First-principles data

Q: What does r2SCAN give for monoclinic LiCd2InS4 (space group Cm, monoclinic)?
A: The distance to the next valence band is 0.02 eV.

Task: estimate the r2SCAN result for monoclinic RbBeH3 (space group P2_1/c, monoclinic).
Answer: distance to the next valence band 0.57 eV

Q: What does r2SCAN give for monoclinic K4P2S6·4H2O (space group P2_1/c, monoclinic)?
A: The distance to the next valence band is 0.00 eV.

Task: estimate the r2SCAN result for CsPbRhF6 (space group Imma).
Answer: distance to the next valence band 0.13 eV

Q: What does r2SCAN+rVV10 give for rhombohedral HgGa4Sb4Te (space group R3m, rhombohedral)?
A: The distance to the next valence band is 0.00 eV.

Task: estimate the r2SCAN+rVV10 result for monoclinic CsThS3 (space group C2/m, monoclinic).
Answer: distance to the next valence band 0.34 eV

Task: estimate the r2SCAN+rVV10 result for monoclinic PdC6N2H18Cl2 (space group C2/m, monoclinic).
Answer: distance to the next valence band 0.04 eV

Q: What does r2SCAN+rVV10 give for CsNdHgSe3 (space group Cmcm)?
A: The distance to the next valence band is 0.04 eV.

Q: What does r2SCAN+rVV10 give for monoclinic KCdAuS2 (space group P2/c, monoclinic)?
A: The distance to the next valence band is 0.36 eV.

Q: What does r2SCAN give for rhombohedral MgIn2SnO6 (space group R3, rhombohedral)?
A: The distance to the next valence band is 0.00 eV.

Q: What does r2SCAN+rVV10 give for monoclinic Na3Pr2TmSe6 (space group C2/m, monoclinic)?
A: The distance to the next valence band is 0.00 eV.

Q: What does r2SCAN give for triclinic NaLa(SO4)2 (space group P-1, triclinic)?
A: The distance to the next valence band is 0.06 eV.

Q: What does r2SCAN give for LaPoF (space group P63/mmc)?
A: The distance to the next valence band is 0.00 eV.

Q: What does r2SCAN give for monoclinic Na5SnAs3 (space group P2_1/c, monoclinic)?
A: The distance to the next valence band is 0.00 eV.

Task: estimate the r2SCAN+rVV10 result for trigonal ZnGeSe2 (space group P3m1, trigonal).
Answer: distance to the next valence band 0.94 eV

Task: estimate the r2SCAN result for Ba2SrO3 (space group Fddd).
Answer: distance to the next valence band 0.00 eV